Simulation summary

compound; space group; theory; ΔEf [eV/atom]
NaLi₂Sc₃S₆; C2/m; r²SCAN; -2.01